Computed values

Formula & Space group & Case & Method & Remark & Result \\
\hline
vanadium bismuth oxide (VBiO₅) & C2/c, #15 & biaxially strained by +1.5% in the (001) plane, cell otherwise fixed & r²SCAN & - & total energy per atom referenced to zero strain 2.590 meV per atom; ⟨σ∥⟩ (tension positive) 1.740 GPa \\
plutonium rhodium phosphide (PuRhP) & P6₃/mmc, #194 & - & r²SCAN & - & shortest Rh–P distance 2.37 angstrom; shortest Pu–Rh distance 3.05 angstrom \\
C₇H₅NO₅Sr & P1̄, #2 & conduction electrons & HSE06+SOC & The electrons are so heavy that they may hop rather than move in bands, which the calculation assumes & Seebeck coefficient at room temperature and a carrier concentration of 1e+18 cm⁻³ -724 μV K⁻¹; Seebeck coefficient at room temperature and a carrier concentration of 1e+19 cm⁻³ -526 μV K⁻¹; Seebeck coefficient at room temperature and a carrier concentration of 1e+20 cm⁻³ -327 μV K⁻¹; Seebeck coefficient at room temperature and a carrier concentration of 1e+21 cm⁻³ -126 μV K⁻¹ \\
PSe & C2/m & - & r2SCAN+rVV10 & - & P 3p electron count per atom (filled states) 3.1; Se 4p electron count per atom (filled states) 4.2; centre of gravity of the occupied Se 4p states with respect to the top of the valence band -3.30 eV \\
CuCr₂O₇·2H₂O & P2₁/c, #14 & - & r2SCAN+rVV10 & - & formation energy from the elements -1.38 eV atom⁻¹ \\
SrHfTeO₆ & P312, #149 & - & r2SCAN0 & - & calculated direct band gap 6.109 eV \\
TlAgCdCl6 & P-31c & - & r2SCAN+rVV10 & - & principal EFG component Vzz at the Tl site 1.86 ×10²¹ V/m²; EFG asymmetry (Tl) 0.00; principal EFG component Vzz at the Ag site -1.03 ×10²¹ V/m²; EFG asymmetry (Ag) 0.00; principal EFG component Vzz at the Cd site 0.72 ×10²¹ V/m²; EFG asymmetry (Cd) 0.00 \\
MgZrTi2N & P4/mmm & - & r²SCAN & - & formation energy from the elements -0.77 eV atom⁻¹ \\
MgNiIn₅ intermetallic & P4/mmm, #123 & - & r²SCAN & - & shortest Ni–In distance 2.70 angstrom; shortest Mg–In distance 3.16 angstrom \\
P63mc BeO(11-20) on P212121 Ag2SiO3(001) & - & - & r2SCAN+rVV10 with HSE06 band edges & - & ΔEv (film relative to the substrate) -1.81 eV; ΔEc (film relative to the substrate) 5.77 eV \\
Ba₃IrZn₂ intermetallic & Pnma, #62 & - & r²SCAN & - & average Bader charge of Ba 1.03 e; average Bader charge of Ir -1.62 e; average Bader charge of Zn -0.73 e \\
SrSnSi₃O₉ & P6̄c2, #188 & aluminum-for-silicon substitution (Al(Si)), at the chemical potential limit most favorable to the defect & r2SCAN with HSE06 band edges & further charges may be stable & formation energy with the Fermi level at midgap 1.04 eV \\
KCdAsO4 & R-3 & - & HSE06 & - & calculated E_gap 4.15 eV \\
lithium calcium protactinium fluoride (Li₂CaPaF₈) & I4̄, #82 & - & HSE06 & - & calculated E_gap 3.36 eV \\
Co₂GeO₄ (cobalt orthogermanate) & R3̄m, #166 & at a temperature of 300 K & r2SCAN+U & - & ω at 50% κph accumulation 77 1/cm; ω at 90% κph accumulation 181 1/cm \\
MoIrZn2 & P4mm & - & r²SCAN & - & DOS at EF with SOC 0.37 per eV per atom \\
strontium niobium oxide (SrNb₄O₈) & Cm, #8 & - & r²SCAN & - & electronic DOS at the Fermi energy 0.17 per eV per atom \\
RbLi(NO₃)₂ & P2₁, #4 & - & GW (G₀W₀@r2SCAN) & - & calculated E_gap 7.90 eV \\
scandium aluminate perovskite & - & at a temperature of 300 K & r²SCAN & - & ω at 50% κph accumulation 110 1/cm; ω at 90% κph accumulation 348 1/cm \\
Ga₃Al₂N₂Sb₃ & Cm, #8 & - & r²SCAN & - & ⟨d⟩ from the Sb site to its 4 NNs 2.632 angstrom \\
CoAsS (cobalt sulfarsenide) & Pmn2₁, #31 & phosphorus-for-sulfur substitution (P(S)) & HSE06 & - & acceptor level (-/0) above Ev 0.01 eV; acceptor level (-/0) below Ec 0.80 eV \\
RbGaSnF6 & P3 & 119Sn Mössbauer spectrum & r²SCAN & - & Sn isomer shift δ (vs. CaSnO₃ or SnO₂) 4.03 mm/s; ΔEQ(Sn) 1.07 mm/s; principal EFG component Vzz at the Sn site -12.9 ×10²¹ V/m²; EFG asymmetry (Sn) 0.00 \\
magnesium cadmium tin phosphide (MgCdSn₂P₄) & I4̄, #82 & - & HSEsol, of the electrons alone, at long wavelengths & - & refractive index anisotropy (Δn) 0.049; index of refraction (n) 2.957 \\
Pd₈Cu₂Sn intermetallic & C2/m, #12 & - & r²SCAN & - & Drude plasma frequency 4.04 eV; square root of the mean-square Fermi velocity 3.89 ×10⁵ m/s; ρ0 × λ 14.0 ×10⁻¹⁶ Ω m²; ωp,min 3.73 eV; largest principal value of ωp 4.47 eV; ρλ product along the best axis 12.3 ×10⁻¹⁶ Ω m² \\